At the r2SCAN+U shifted to the HSE06 gap level, FePd₃O₆ in Cmmm shows a refractive index along the a axis at 589 nm of 3.88, a refractive index at 589 nm for light polarized along b of 4.71 and a refractive index n in the crystallographic c direction at λ = 589 nm of 3.74. According to HSE06, Sn₂TeSe in P2₁/c has a theoretical direct band gap of 1.07 eV. At the PBEsol level, MnCdSe₂ in R3̄m (using the MnHgSe₂ cell parameters) shows a DOS near EF (about ±0.2 eV) of 0.501 states/eV per atom, an average band velocity magnitude at EF of 3.871 10⁵ m/s, a spin polarization near EF of -29.57 % and a largest single-site spin moment (m_max) of 2.654 μB. At the r2SCAN with HSE06 band edges level, germanium incorporated on the arsenic sublattice (Ge_As) in Ga₂Al₂As₂O₉ in Pbam (in the growth regime where the defect forms most readily) shows a defect formation energy ΔHD,q (q = 0, EF = EV) of 1.69 eV and a defect formation energy ΔHD,q (q = -1, EF = EV) of 3.82 eV. According to HSE06, MgCd₃(CO₃)₄ in R3̄ has a theoretical band gap with SOC of 5.02 eV. According to r2SCAN+rVV10, RbZnBrCl₂ in Pnma has a theoretical bandgap energy of 4.28 eV. At the dielectric-dependent PBE0 level, a film of a-Si₀.₉Hf₀.₁O₂ on monolayer WS₂ (remark: a learned potential made the glass; this method failed its lab check) shows a theoretical Eg of the dielectric of 9.132 eV. According to PET-OMat-S (machine-learned potential), YSc2Al2N5 in C2/m (+1% biaxial strain in the (001) plane, other dimensions held) has an E_strain of 3.159 meV per atom and an average in-plane stress (tensile positive) of 4.501 GPa. According to LDA, GeO in P6₃mc has a cell volume per atom of 14.7 Å3/atom. At the r2SCAN level, Ag₂AsOF₅ in Imm2 ((001) biaxial strain, ε = +1%) shows a strong optical absorption onset E_onset at 10 μm⁻¹ of 5.706 eV, a reflectance at 589 nm of 5.437 %, a n(589 nm) of 1.607, an imaginary refractive index (589 nm) of 0.026, a n(193 nm) of 1.736 and an imaginary refractive index (193 nm) of 0.266. At the r2SCAN level, CsCl-type IrGa in Pm3̄m shows an elastic modulus c11 of 338 GPa, an elastic modulus c12 of 200 GPa and an elastic modulus c44 of 69.3 GPa. At the r2SCAN level, Mg₂Hg₂RuO₆ in C2/m shows an absolute value of eQV_zz/h at the ruthenium nucleus of 40.2 MHz and a highest-frequency Ru NQR line of 11.8 MHz. According to r2SCAN, MnAlSi in I4mm has a lattice contribution to the thermal conductivity along a at 300 K (Boltzmann transport, r2SCAN functional) of 37.36 W/m·K, a κL along b at 300 K (r2SCAN, phonon BTE) of 37.36 W/m·K, a κph ∥ c (300 K, BTE, r2SCAN) of 32.18 W/m·K, a r2SCAN BTE mean free path Λ50 at 50% thermal conductivity accumulation at 300 K of 29.3 nm, an isotopically pure average lattice thermal conductivity at 300 K (r2SCAN, BTE) of 36.08 W/m·K and a τ_4ph⁻¹/τ_tot⁻¹ for heat-carrying modes (r2SCAN-BTE, T = 300 K) of 5.3 %. According to SOGGA, Ga₂AlN₂As in P3m1 has a lowest optical phonon frequency at Γ (imaginary shown as negative) of 55.87 1/cm. At the r2SCAN+rVV10 level, CsKTl₂I₄ in P2/m shows a cell volume per atom of 46.0 Å3/atom. According to r2SCAN, MgPt₃B in R3̄m has an interband contribution to ε2 at 3 eV of 13 and an interband contribution to ε2 at 5 eV of 6.1. At the HSE06 level, a (110)-oriented surface of ScHfIrPd in F4̄3m (slab thickness = 4.6 Å) shows a work function of 3.63 eV. At the r2SCAN+rVV10 level, TiTa₂Se₆ in C2/m shows an orbital-resolved DOS at EF for Ti 3d (eV⁻¹ per Ti atom) of 0.96, an orbital-resolved DOS at EF for Ta 5d (eV⁻¹ per Ta atom) of 0.98 and an orbital-resolved DOS at EF for Se 4p (eV⁻¹ per Se atom) of 0.15. According to LDA, SrCa₂O₃ in P3̄m1 has a B0 of 119 GPa. At the r2SCAN+rVV10 level, SnHgSeTe in Pmc2₁ (remark: without LO-TO splitting) shows a highest optical phonon frequency at Γ of 168 1/cm. At the r2SCAN level, La₄Zn₃In in R3̄m shows an electronic DOS at the Fermi energy of 1.20 per eV per atom. According to r2SCAN with HSE06 band edges, NiAs on Ga₂AsSb (110) (remark: this method failed a lab check: a barrier's change between two contacts on one III–V crystal; this method failed a lab check: a barrier's change between two nitrides or other such compounds on Si or Ge) has an Ec − EF at the interface of 0.164 eV and an EF − Ev at the interface of 0.247 eV. According to r2SCAN, Y2RhZn6 in P-3m1 has an electronic DOS at the Fermi energy of 0.57 per eV per atom. At the r2SCAN level, Fe₃Ni₁₂Cu in P4/mmm shows an electric field gradient (EFG) Vzz at copper nuclei of 0.19 ×10²¹ V/m², an asymmetry parameter η of the Cu EFG tensor of 0.00, an absolute value of eQV_zz/h at the copper nucleus of 1.03 MHz and a highest-frequency Cu NQR line of 0.513 MHz. According to PBEsol, with HSE06's band energies, columbite TiO₂ has a hole density-of-states effective mass (HSE06 bands) of 2.08 m₀. At the HSE06 level, a (110)-oriented surface of KInP₂O₇ in P2₁/c (O-terminated, with a half-occupied layer of K₂O₂ and K beneath, from the bulk band edges) shows an E_vac − E_CBM of 2.04 eV. According to r2SCAN+rVV10, K₂PbBr₆ in P2₁/c has a formation energy relative to the convex hull of 41 meV per atom, a crystal binding energy relative to isolated atoms of 2.76 eV per atom, a calculated density of 4.30 g/cm3 and a formation energy per atom including spin-orbit coupling of -1.201 eV per atom. According to rev-vdW-DF2, HfSn4S6Se4 in P3m1 (remark: doubtful: the gap is so narrow that the bands may be inverted) has a hole effective mass mh* harmonically averaged over directions of 0.256 m₀. At the r2SCAN with HSE06 band edges level, Cl on O's site in β-AgVO3 in Cm (site 2a at 0.43 0 0.85) (remark: further charges may be stable) shows a PL band width W(300 K) for hole capture by the 0 state of 0.47 eV. According to r2SCAN, Mg₃Bi in P6₃/mmc has a free-carrier plasma energy without interband screening of 5.91 eV, a minimum Drude plasma frequency over polarization directions of 5.35 eV, a lowest plasmon energy of 11.89 eV, a negative of the ratio of the real to the imaginary part of the permittivity at 633 nm of 0.60, a solar-weighted absorptance of an optically thick sample of 26 % and a visible light transmittance of a 10 nm film of 17 %. According to r2SCAN, Sc₄AlN₃ in P6₃/mmc has a distance between the nearest scandium and nitrogen atoms of 2.17 Å and a distance between the nearest scandium and aluminum atoms of 3.05 Å. According to r2SCAN+SOC, electrons in Li2Si in R-3m (remark: The undoped crystal's own electrons and holes change the coefficient by 10 μV/K or more up to 10²¹ per cm³ at 300 K, up to 10²¹ at 600 K and up to 10²¹ at 900 K, and the second set's often at heavier doping and lower temperature too. Those values hang on the overlap, and on giving electrons and holes the same relaxation time. r2SCAN can close a real gap. HSE06 gives these bands no gap) has a Seebeck coefficient α for a doping density of 1e+18/cm³ at 300 K of -3 uV/K, a Seebeck coefficient α for a doping density of 1e+19/cm³ at 300 K of -3 uV/K, a Seebeck coefficient α for a doping density of 1e+20/cm³ at 300 K of -3 uV/K and a Seebeck coefficient α for a doping density of 1e+21/cm³ at 300 K of -2 uV/K.